Q: What does DFT (r2SCAN) give for triclinic CsEuTe3O8 (P-1, No. 2)?
A: The energy above the convex hull is 0.0 meV/atom, the cohesion energy is 4.17 eV/atom, the density is 5.61 g/cm³ and the heat of formation with spin-orbit effects included is -1.671 eV/atom.

Q: What does r²SCAN shifted to the HSE06 gap give for trigonal LaTiOsO6 (P312, No. 149)?
A: The n(0) is 2.22, the ε∞ is 4.93, the refractive index n (λ = 589 nm) is 2.32, the static electronic birefringence is 0.097, the double refraction for 589 nm light is 0.099 and the Abbe coefficient is 12.

Q: What does DFT (r2SCAN) give for TaNbMn2Ni4 (P4/mmm) (-0.5% uniaxial strain along [001])?
A: The average transverse strain is 0.196 %.

Q: What does r²SCAN with spin–orbit coupling give for mobile electrons in tetragonal Na2HgO2 (I4/mmm, No. 139)?
A: The maximum PF/τ at room temperature is 20 ×10¹⁰ W/(m K² s), the maximum PF/τ at 600 K is 40 ×10¹⁰ W/(m K² s) and the maximum PF/τ at 900 K is 58 ×10¹⁰ W/(m K² s).

Task: estimate the DD-RSH-CAM result for Rb_{i} in triclinic Rb3Pr3P4S16 (P-1, No. 2) (remark: further charges may be stable; 4f levels left out).
Answer: (+1/0) charge transition level above the VBM 3.74 eV and (+1/0) charge transition level below the CBM 0.41 eV

Task: estimate the Boltzmann equation in r²SCAN+U result for rhombohedral Mo2O3 (R-3c, No. 167) (temperature: 300, grain: 20).
Answer: mean relative phonon linewidth at room temperature (BTE, r2SCAN+U) 0.80 % and coherence fraction κC/κL at room temperature (r2SCAN+U, BTE) 0.76 %

Q: What does DFT (r2SCAN) give for Sb2O5 (C2/c)?
A: The max. phonon frequency is 907 cm^-1, the highest LO phonon frequency at Γ is 907 cm^-1, the average phonon frequency is 405 cm^-1, the Debye temperature from the mean phonon frequency is 778 K, the maximum phonon gap width Δω_max is 51 cm^-1 and the zero-point energy is 75.4 meV/atom.

Task: estimate the GW (G0W0@r²SCAN) result for orthorhombic Ba2ZnP2 (Ibam, No. 72).
Answer: computed band-gap energy 1.36 eV

Q: What does DFT-PBEsol give for rhombohedral SnHg2ZnTe4 (R3m, No. 160)?
A: The DOS near EF (about ±0.2 eV) is 0.298 states/eV per atom.

Q: What does DFT (r2SCAN) give for orthorhombic TmNiB4 (Pbam, No. 55)?
A: The reflectance (λ = 450 nm) is 38 %, the reflectance (λ = 550 nm) is 37 %, the reflectance (λ = 633 nm) is 42 % and the reflectance (λ = 650 nm) is 42 %.

Task: estimate the hybrid DFT (HSE06) result for monoclinic K2BaPaTe4 (P2/m, No. 10).
Answer: computed band-gap energy 2.03 eV

Task: estimate the DFT (r2SCAN) result for rhombohedral Ba2Pd3Cu (R-3m, No. 166).
Answer: ratio of absorption cross-section to particle volume for a small sphere suspended in water at wavelengths of 400 to 700 nm 15 μm²/μm³ and ratio of absorption cross-section to particle volume for a small sphere suspended in water at wavelengths of 700 to 1350 nm 6.1 μm²/μm³

Q: What does r²SCAN+U give for ZnNiPtO4 (Imma) (at 300 K)?
A: The median mean free path (MFP) of heat-conducting phonons is 230 nm, the median velocity of the phonons responsible for heat conduction is 2.9 km/s and the τ_median of heat-conducting phonons is 69 ps.

Task: estimate the r²SCAN+U shifted to the HSE06 gap result for Rb2KCrOF5 (Fmm2).
Answer: n(0) 1.54, ε∞ 2.38, refractive index n (λ = 589 nm) 1.56, static electronic birefringence 0.152, double refraction for 589 nm light 0.168 and direct absorption onset at α = 1 μm⁻¹ 2.71 eV

Q: What does hybrid DFT (HSE06) give for Zn_{In} (11-fold site) in trigonal Pt2In3 (P-3m1, No. 164) (1 in 18)?
A: The DOS near EF (about ±0.4 eV) is 0.205 states/eV per atom.

Q: What does DFT (r2SCAN) give for paralstonite BaCa(CO3)2?
A: The energy above the convex hull is 0.0 meV/atom, the cohesion energy is 6.08 eV/atom and the density is 3.70 g/cm³.
Experimentally, it has a density of 3.75 g/cm³ (paralstonite).

Q: What does DFT (r2SCAN) give for Au7GaSn2Sb2 (I4/mmm)?
A: The NN Au–Sn separation is 2.68 Å, the NN Au–Sb separation is 2.70 Å and the NN Au–Ga separation is 2.90 Å.

Q: What does hybrid DFT (HSE06) give for Cr_{Mg} in wurtz-stannite Cu2MgSiSe4?
A: The zero-phonon line for hole capture in charge state -1 is 1.34 eV, the dFC (hole capture, initial charge state -1) is 0.17 eV, the average phonon energy for hole capture in charge state -1 is 33 meV, the lower bound on the Huang–Rhys factor S for hole capture in charge state -1 is 5.1, the classical barrier height Eb for nonradiative h⁺ capture at q = -1 is 2.06 eV and the vertical emission energy for radiative hole capture by the -1 state is 1.17 eV.

Q: What does DFT (r2SCAN) give for triclinic Ge7Si25 (001) (P1, No. 1) (GeSi3 termination above GeSi3 and 4 Si, from the bulk band edges)?
A: The VBM depth below vacuum is 4.98 eV.

Q: What does DFT (r2SCAN) give for monoclinic Y2ON (C2/c, No. 15)?
A: The ωp is 5.43 eV, the root mean square (RMS) electron velocity on the Fermi surface is 8.45 ×10⁵ m/s, the interconnect figure of merit ρλ is 14.5 ×10⁻¹⁶ Ω m², the minimum unscreened plasma frequency is 5.13 eV, the maximum plasma energy ħω_p is 5.64 eV and the ρλ along the most favorable axis is 13.7 ×10⁻¹⁶ Ω m².

Q: What does SevenNet-0 (machine-learned potential) give for monoclinic ScAg3As2O8 (C2/m, No. 12) (at 8 GPa)?
A: The lowest zone-center optical phonon frequency (negative if imaginary) is -55.89 cm^-1.

Task: estimate the r²SCAN+rVV10 with HSE06 band edges result for V_{Cu} in monoclinic CuAsO4 (C2/m, No. 12) (in equilibrium with the phases into which the crystal would decompose).
Answer: ΔEf(q = +3) with the Fermi energy at the VBM 0.94 eV, ΔEf(q = +2) with the Fermi energy at the VBM 1.34 eV, ΔEf(q = 0) with the Fermi energy at the VBM 2.99 eV and ΔEf(q = -1) with the Fermi energy at the VBM 4.96 eV

Q: What does DFT (r2SCAN) give for hexagonal Yb4OCl6 (P63mc, No. 186)?
A: The vib. free energy (50 K) is 27 meV/atom, the vib. free energy (100 K) is 22 meV/atom, the vib. free energy (200 K) is -2 meV/atom, the vib. free energy (298 K) is -37 meV/atom, the vib. free energy (600 K) is -186 meV/atom and the vib. free energy (1000 K) is -443 meV/atom.

Q: What does DFT (r2SCAN) give for rhombohedral Co2AgSn4 (R-3m, No. 166)?
A: The E_form is 0.09 eV/atom.

Q: What does r²SCAN shifted to the HSE06 gap give for Li4SnO4 (Cmcm)?
A: The direct absorption onset at α = 1 μm⁻¹ is 4.52 eV, the computed optical absorption onset relative to Eg is 0.02 eV, the direct absorption onset at α = 10 μm⁻¹ is 4.91 eV, the α_dir(589 nm) is 0.00 per μm and the limiting efficiency of a 0.5-micrometre-thick solar cell based on the direct absorption spectrum is 0.0 %.

Task: estimate the r²SCAN+rVV10 result for monoclinic VPt2Sb3 (P21/m, No. 11).
Answer: largest atom-resolved magnetic moment 1.83 Bohr magnetons, magnetisation μ0M 0.00 T and absolute value of the spin polarization at EF 0.00 %

Q: What does DFT (r2SCAN) give for orthorhombic Ga2GeO5 (Cmcm, No. 63)?
A: The max. phonon frequency is 881 cm^-1, the average phonon frequency is 399 cm^-1, the Debye temperature from the mean phonon frequency is 766 K, the maximum phonon gap width Δω_max is 0 cm^-1, the zero-point energy is 74.3 meV/atom and the isochoric specific heat capacity (298 K) is 0.495 J/g·K.

Task: estimate the DFT (r2SCAN) result for PaPu2Zn6 (R-3m).
Answer: N(EF) 0.41 per eV per atom

Q: What does r²SCAN+U shifted to the HSE06 gap give for Rb2WF7 (C2/c)?
A: The computed optical absorption onset relative to Eg is 3.16 eV, the direct absorption onset at α = 10 μm⁻¹ is 6.34 eV, the α_dir(589 nm) is 0.00 per μm and the limiting efficiency of a 0.5-micrometre-thick solar cell based on the direct absorption spectrum is 0.9 %.

Q: What does hybrid DFT (HSE06) give for trigonal Cm2GeBr2 (P-3m1, No. 164)?
A: The computed minimum direct energy gap is 0.53 eV and the bandgap calculated with spin–orbit coupling (SOC) is 0.49 eV.

Task: estimate the r²SCAN+U result for groatite (NaCaMn2(HPO4)2(PO4)).
Answer: energy above the convex hull 0.0 meV/atom and density 3.23 g/cm³

Task: estimate the DFT (r2SCAN) result for tetragonal Ba4OF6 (P42/nmc, No. 137).
Answer: magnetic moment per atom 0.00 μB/atom